Simulation summary

| Formula | Symmetry | Method | Remark | Result |
|---|---|---|---|---|
| Kr | Fm-3m | r2SCAN+D3(BJ) | - | Voigt–Reuss–Hill shear modulus 1.89 GPa; aggregate Young's modulus Y (VRH) 4.73 GPa; C11 4.63 GPa; C12 2.39 GPa; C44 2.69 GPa |
| HgK2Se | #225 | vdW-DF | - | Voigt–Reuss–Hill shear modulus 11.19 GPa; aggregate Young's modulus Y (VRH) 29.35 GPa; C11 36.19 GPa; C12 20.79 GPa; C44 14.38 GPa |
| PbGeSi4N8 | I-4 | GGA-PBEsol | - | Voigt–Reuss–Hill shear modulus 100.1 GPa; aggregate Young's modulus Y (VRH) 259.6 GPa; C11 310.1 GPa; C12 169.2 GPa; C13 174.0 GPa |
| SnMnCu2TeSe3 | #8 | SevenNet-0 (machine-learned potential) | - | Voigt–Reuss–Hill shear modulus 11.61 GPa; aggregate Young's modulus Y (VRH) 32.25 GPa; ν_VRH 0.389; longitudinal wave speed cL in a polycrystal 3.442 km s⁻¹; transverse sound velocity vt of the polycrystalline aggregate 1.467 km s⁻¹; θD from elastic constants 167.5 K |
| Hg3MgSTe3 | #38 | r²SCAN | - | Voigt–Reuss–Hill shear modulus 12.72 GPa; aggregate Young's modulus Y (VRH) 34.66 GPa; ν_VRH 0.363; longitudinal wave speed cL in a polycrystal 2.985 km s⁻¹; transverse sound velocity vt of the polycrystalline aggregate 1.386 km s⁻¹; θD from elastic constants 145.4 K |
| CuTa2Sb3 | P-4m2 | PET-OMAD-S (machine-learned potential) | - | Voigt–Reuss–Hill shear modulus 74.64 GPa; aggregate Young's modulus Y (VRH) 189.3 GPa; C11 189.8 GPa; C12 121.6 GPa; C13 88.13 GPa; C33 252.7 GPa |
| CdAg2GeS2Te2 | #42 | PET-OMat-S (machine-learned potential) | - | Voigt–Reuss–Hill shear modulus 12.98 GPa; aggregate Young's modulus Y (VRH) 35.41 GPa; ν_VRH 0.364; longitudinal wave speed cL in a polycrystal 3.383 km s⁻¹; transverse sound velocity vt of the polycrystalline aggregate 1.563 km s⁻¹; θD from elastic constants 172.4 K |
| LiGaS2 | I-42d | PET-MAD-S 1.6 (machine-learned potential) | - | Voigt–Reuss–Hill shear modulus 23.54 GPa; aggregate Young's modulus Y (VRH) 60.42 GPa; C11 66.29 GPa; C12 30.52 GPa; C13 39.88 GPa; C33 66.47 GPa |
| In4Ba3O9 | #148 | MACE-MPA-0 (machine-learned potential) | - | Voigt–Reuss–Hill shear modulus 45.68 GPa; aggregate Young's modulus Y (VRH) 119.4 GPa; C11 186.1 GPa; C12 78.75 GPa; C13 49.53 GPa; C33 202.5 GPa |
| PbCoGdSi2 | #40 | PET-OMat-S (machine-learned potential) | - | Voigt–Reuss–Hill shear modulus 38.30 GPa; aggregate Young's modulus Y (VRH) 100.5 GPa; largest normal-mode wavenumber at the simulation cell's Brillouin-zone center 373.1 cm⁻¹; total energy with respect to the I4mm-ordered phase -35.17 meV per atom; ν_VRH 0.312; longitudinal wave speed cL in a polycrystal 4.106 km s⁻¹ |
| Hf2Zr2C | C2/m | PET-OMAD-S (machine-learned potential) | - | Voigt–Reuss–Hill shear modulus 47.57 GPa; aggregate Young's modulus Y (VRH) 124.0 GPa; ν_VRH 0.304; longitudinal wave speed cL in a polycrystal 4.147 km s⁻¹; transverse sound velocity vt of the polycrystalline aggregate 2.202 km s⁻¹; θD from elastic constants 276.2 K |
| Al3Pt2Sc | #191 | PET-OMAD-S (machine-learned potential) | - | Voigt–Reuss–Hill shear modulus 67.83 GPa; aggregate Young's modulus Y (VRH) 174.0 GPa; C11 195.2 GPa; C12 79.25 GPa; C13 91.09 GPa; C33 323.4 GPa |
| Hg4Mg3S5Se2 | #160 | GGA-PBEsol | - | Voigt–Reuss–Hill shear modulus 15.57 GPa; aggregate Young's modulus Y (VRH) 42.73 GPa; C11 79.59 GPa; C12 49.51 GPa; C13 39.63 GPa |
| AlTaHf2C4 | #47 | PET-OMAD-S (machine-learned potential) | - | Voigt–Reuss–Hill shear modulus 164.7 GPa; aggregate Young's modulus Y (VRH) 402.1 GPa; ν_VRH 0.221; longitudinal wave speed cL in a polycrystal 6.421 km s⁻¹; transverse sound velocity vt of the polycrystalline aggregate 3.843 km s⁻¹; θD from elastic constants 562.3 K |
| Ag4Pd5 | #12 | PET-OMAD-S (machine-learned potential) | - | Voigt–Reuss–Hill shear modulus 47.11 GPa; aggregate Young's modulus Y (VRH) 127.9 GPa; ν_VRH 0.357; longitudinal wave speed cL in a polycrystal 4.289 km s⁻¹; transverse sound velocity vt of the polycrystalline aggregate 2.023 km s⁻¹; θD from elastic constants 272.2 K |
| HfMg4Ge3O12 | #2 | MACE-MPA-0 (machine-learned potential) | - | Voigt–Reuss–Hill shear modulus 104.7 GPa; aggregate Young's modulus Y (VRH) 263.0 GPa; ν_VRH 0.256; longitudinal wave speed cL in a polycrystal 7.502 km s⁻¹; transverse sound velocity vt of the polycrystalline aggregate 4.297 km s⁻¹; θD from elastic constants 658.9 K |
| In8ZnAg3 | #221 | PET-OMat-S (machine-learned potential) | - | Voigt–Reuss–Hill shear modulus 12.14 GPa; aggregate Young's modulus Y (VRH) 32.98 GPa; C11 52.26 GPa; C12 31.94 GPa; C44 13.68 GPa; ν_VRH 0.358 |
| barium aluminum niobate | #225 | SevenNet-l3i5 (machine-learned potential) | - | Voigt–Reuss–Hill shear modulus 86.70 GPa; aggregate Young's modulus Y (VRH) 220.3 GPa; C11 235.6 GPa; C12 122.3 GPa; C44 115.3 GPa; ν_VRH 0.271 |
| NiPd2IrSi4 | #6 | MACE-MPA-0 (machine-learned potential) | - | Voigt–Reuss–Hill shear modulus 69.52 GPa; aggregate Young's modulus Y (VRH) 182.3 GPa; ν_VRH 0.311; longitudinal wave speed cL in a polycrystal 5.462 km s⁻¹; transverse sound velocity vt of the polycrystalline aggregate 2.859 km s⁻¹; θD from elastic constants 394.5 K |
| Cu3AuZn | C2/c | PET-OMat-S (machine-learned potential) | - | Voigt–Reuss–Hill shear modulus 27.67 GPa; aggregate Young's modulus Y (VRH) 77.54 GPa; ν_VRH 0.401; longitudinal wave speed cL in a polycrystal 3.889 km s⁻¹; transverse sound velocity vt of the polycrystalline aggregate 1.580 km s⁻¹; θD from elastic constants 223.3 K |
| LuHfB4 | #47 | PET-OMAD-S (machine-learned potential) | - | Voigt–Reuss–Hill shear modulus 199.3 GPa; aggregate Young's modulus Y (VRH) 469.1 GPa; ν_VRH 0.177; longitudinal wave speed cL in a polycrystal 6.856 km s⁻¹; transverse sound velocity vt of the polycrystalline aggregate 4.297 km s⁻¹; θD from elastic constants 650.3 K |
| SnMnCd | #129 | MACE-MPA-0 (machine-learned potential) | not the ground state | Voigt–Reuss–Hill shear modulus 18.81 GPa; aggregate Young's modulus Y (VRH) 50.16 GPa; C11 77.80 GPa; C12 28.13 GPa; C13 35.40 GPa; C33 105.6 GPa |
| BiKSTe | #160 | r²SCAN | - | Voigt–Reuss–Hill shear modulus 19.34 GPa; aggregate Young's modulus Y (VRH) 48.68 GPa; C11 65.01 GPa; C12 20.30 GPa; C13 20.87 GPa |
| TaLiO2 | #194 | PET-OMAD-S (machine-learned potential) | - | Voigt–Reuss–Hill shear modulus 115.3 GPa; aggregate Young's modulus Y (VRH) 275.3 GPa; C11 470.6 GPa; C12 104.1 GPa; C13 14.31 GPa; C33 243.1 GPa |